{"compound": "Ti3PtC2", "space_group": "#194", "method": "r2SCAN", "Ti 3d electron count per atom (filled states)": 2.8, "barycentre of the filled part of the Ti 3d band referenced to the Fermi energy [eV]": -2.96, "Pt 5d electron count per atom (filled states)": 9.0, "barycentre of the filled part of the Pt 5d band referenced to the Fermi energy [eV]": -3.74, "C 2p electron count per atom (filled states)": 3.4, "barycentre of the filled part of the C 2p band referenced to the Fermi energy [eV]": -3.44}
{"compound": "CmZnAsO", "space_group": "#129", "method": "r2SCAN", "per-atom curium 6d orbital population (occupied states)": 1.4, "mean energy of filled Cm 6d states referenced to the top of the valence band [eV]": -4.39, "per-atom curium 5f orbital population (occupied states)": 7.1, "mean energy of filled Cm 5f states referenced to the top of the valence band [eV]": -2.76, "Zn 3d electron count per atom (filled states)": 10, "DOS-weighted average of E − E_VBM over occupied Zn 3d states [eV]": -7.49}
{"compound": "Hg4Te3S", "space_group": "#115", "method": "r2SCAN+rVV10", "S 3p electron count per atom (filled states)": 5.0, "barycentre of the filled part of the S 3p band referenced to the Fermi energy [eV]": -3.00}
{"compound": "CaMn2PuO6", "space_group": "#8", "method": "r2SCAN+U", "Mn 3d electron count per atom (filled states)": 4.9, "barycentre of the filled part of the Mn 3d band referenced to the Fermi energy [eV]": -4.62, "Pu 6d electron count per atom (filled states)": 1.3, "barycentre of the filled part of the Pu 6d band referenced to the Fermi energy [eV]": -4.85, "Pu 5f electron count per atom (filled states)": 5.0, "barycentre of the filled part of the Pu 5f band referenced to the Fermi energy [eV]": -2.09}
{"compound": "CaPtP2", "space_group": "#10", "method": "r2SCAN", "Pt 5d electron count per atom (filled states)": 8.9, "barycentre of the filled part of the Pt 5d band referenced to the Fermi energy [eV]": -4.26, "P 3p electron count per atom (filled states)": 3.9, "barycentre of the filled part of the P 3p band referenced to the Fermi energy [eV]": -4.19}
{"compound": "Au5InSb", "space_group": "#123", "method": "r2SCAN", "Sb 5s electron count per atom (filled states)": 1.8, "barycentre of the filled part of the Sb 5s band referenced to the Fermi energy [eV]": -9.43, "Sb 5p electron count per atom (filled states)": 3.5, "barycentre of the filled part of the Sb 5p band referenced to the Fermi energy [eV]": -3.77}
{"compound": "Y6Ru5Cu", "space_group": "Cmmm", "method": "r2SCAN", "Y 4d electron count per atom (filled states)": 2.1, "barycentre of the filled part of the Y 4d band referenced to the Fermi energy [eV]": -1.83, "Ru 4d electron count per atom (filled states)": 7.5, "barycentre of the filled part of the Ru 4d band referenced to the Fermi energy [eV]": -1.45, "Cu 3d electron count per atom (filled states)": 9.7, "barycentre of the filled part of the Cu 3d band referenced to the Fermi energy [eV]": -3.06}
{"compound": "BaAuScSe3", "space_group": "#11", "method": "r2SCAN+rVV10", "Ba 5p electron count per atom (filled states)": 6.0, "DOS-weighted average of E − E_VBM over occupied Ba 5p states [eV]": -13.26, "Au 5d electron count per atom (filled states)": 9.7, "DOS-weighted average of E − E_VBM over occupied Au 5d states [eV]": -4.11, "Sc 3d electron count per atom (filled states)": 1.6, "Se 4p electron count per atom (filled states)": 4.9}
{"compound": "LaY2S4", "space_group": "#63", "method": "r2SCAN", "La 5d electron count per atom (filled states)": 1.8, "La 4f electron count per atom (filled states)": 0.2, "barycentre of the filled part of the La 4f band referenced to the Fermi energy [eV]": -3.31, "Y 4d electron count per atom (filled states)": 1.9, "S 3p electron count per atom (filled states)": 4.7, "barycentre of the filled part of the S 3p band referenced to the Fermi energy [eV]": -4.75}
{"compound": "Ba5Ti4TaO15", "space_group": "#65", "method": "r2SCAN+U", "O 2p electron count per atom (filled states)": 5.0, "barycentre of the filled part of the O 2p band referenced to the Fermi energy [eV]": -4.83}
{"compound": "La2CuAu3Ge4", "space_group": "#115", "method": "r2SCAN", "Au 5d electron count per atom (filled states)": 9.5, "barycentre of the filled part of the Au 5d band referenced to the Fermi energy [eV]": -5.54, "Ge 4s electron count per atom (filled states)": 1.5, "barycentre of the filled part of the Ge 4s band referenced to the Fermi energy [eV]": -8.70, "Ge 4p electron count per atom (filled states)": 3.0, "barycentre of the filled part of the Ge 4p band referenced to the Fermi energy [eV]": -3.40}
{"compound": "body-centered cubic Ag3PO4", "method": "r2SCAN", "Ag 4d electron count per atom (filled states)": 9.9, "DOS-weighted average of E − E_VBM over occupied Ag 4d states [eV]": -2.26, "P 3p electron count per atom (filled states)": 1.1, "DOS-weighted average of E − E_VBM over occupied P 3p states [eV]": -6.41, "O 2p electron count per atom (filled states)": 5.1, "DOS-weighted average of E − E_VBM over occupied O 2p states [eV]": -4.32}
{"compound": "CaNiPdO4", "space_group": "#74", "method": "r2SCAN+U", "Ni 3d electron count per atom (filled states)": 8.2, "DOS-weighted average of E − E_VBM over occupied Ni 3d states [eV]": -3.01, "Pd 4d electron count per atom (filled states)": 7.9, "DOS-weighted average of E − E_VBM over occupied Pd 4d states [eV]": -4.43, "O 2p electron count per atom (filled states)": 5.1, "DOS-weighted average of E − E_VBM over occupied O 2p states [eV]": -3.52}
{"compound": "As2TeSe2", "space_group": "#166", "method": "r2SCAN+rVV10", "As 4s electron count per atom (filled states)": 1.9, "DOS-weighted average of E − E_VBM over occupied As 4s states [eV]": -10.62, "As 4p electron count per atom (filled states)": 2.8, "Te 5s electron count per atom (filled states)": 1.8, "DOS-weighted average of E − E_VBM over occupied Te 5s states [eV]": -11.10, "Te 5p electron count per atom (filled states)": 4.2}
{"compound": "CsTlNpSe3", "space_group": "#11", "method": "r2SCAN+rVV10", "Cs 5p electron count per atom (filled states)": 5.9, "DOS-weighted average of E − E_VBM over occupied Cs 5p states [eV]": -8.42, "Tl 6s electron count per atom (filled states)": 1.8, "DOS-weighted average of E − E_VBM over occupied Tl 6s states [eV]": -4.07, "Tl 6p electron count per atom (filled states)": 1.1, "Np 6d electron count per atom (filled states)": 2.3}
{"compound": "Mg2Pd5Bi", "space_group": "#139", "method": "r2SCAN", "Pd 4d electron count per atom (filled states)": 9.5, "barycentre of the filled part of the Pd 4d band referenced to the Fermi energy [eV]": -2.82, "Bi 6s electron count per atom (filled states)": 1.8, "barycentre of the filled part of the Bi 6s band referenced to the Fermi energy [eV]": -11.12, "Bi 6p electron count per atom (filled states)": 3.1, "barycentre of the filled part of the Bi 6p band referenced to the Fermi energy [eV]": -4.13}
{"compound": "SrCaCl2F2", "space_group": "#129", "method": "r2SCAN", "Cl 3p electron count per atom (filled states)": 5.8, "DOS-weighted average of E − E_VBM over occupied Cl 3p states [eV]": -1.12, "F 2p electron count per atom (filled states)": 5.8, "DOS-weighted average of E − E_VBM over occupied F 2p states [eV]": -2.94}
{"compound": "FrMgGaF6", "space_group": "#74", "method": "r2SCAN", "Ga 4s electron count per atom (filled states)": 0.4, "DOS-weighted average of E − E_VBM over occupied Ga 4s states [eV]": -5.40, "Ga 4p electron count per atom (filled states)": 0.6, "DOS-weighted average of E − E_VBM over occupied Ga 4p states [eV]": -3.36, "F 2p electron count per atom (filled states)": 5.7, "DOS-weighted average of E − E_VBM over occupied F 2p states [eV]": -1.62}
{"compound": "VNiGa2", "space_group": "#123", "method": "r2SCAN", "Ga 4p electron count per atom (filled states)": 2.4, "barycentre of the filled part of the Ga 4p band referenced to the Fermi energy [eV]": -4.28}
{"compound": "Pd5In2Sn", "space_group": "#139", "method": "r2SCAN", "Sn 5s electron count per atom (filled states)": 1.3, "barycentre of the filled part of the Sn 5s band referenced to the Fermi energy [eV]": -8.06, "Sn 5p electron count per atom (filled states)": 2.6, "barycentre of the filled part of the Sn 5p band referenced to the Fermi energy [eV]": -3.86}
{"compound": "K2Pt(CN)4I2", "space_group": "#14", "method": "r2SCAN", "K 3p electron count per atom (filled states)": 6.0, "DOS-weighted average of E − E_VBM over occupied K 3p states [eV]": -12.13, "Pt 5d electron count per atom (filled states)": 8.3, "DOS-weighted average of E − E_VBM over occupied Pt 5d states [eV]": -4.77, "C 2p electron count per atom (filled states)": 2.6, "DOS-weighted average of E − E_VBM over occupied C 2p states [eV]": -3.96}
{"compound": "Han purple (BaCuSi2O6)", "space_group": "#139", "method": "r2SCAN", "O 2p electron count per atom (filled states)": 5.2, "DOS-weighted average of E − E_VBM over occupied O 2p states [eV]": -3.61}
{"compound": "Ag6SbO6", "space_group": "#163", "method": "r2SCAN", "Ag 4d electron count per atom (filled states)": 9.7, "barycentre of the filled part of the Ag 4d band referenced to the Fermi energy [eV]": -3.22, "Sb 5s electron count per atom (filled states)": 0.7, "barycentre of the filled part of the Sb 5s band referenced to the Fermi energy [eV]": -8.96, "Sb 5p electron count per atom (filled states)": 1.1, "barycentre of the filled part of the Sb 5p band referenced to the Fermi energy [eV]": -5.61}
{"compound": "Sc2Pd2Ge3", "space_group": "#63", "method": "r2SCAN", "Ge 4p electron count per atom (filled states)": 3.1, "barycentre of the filled part of the Ge 4p band referenced to the Fermi energy [eV]": -3.69}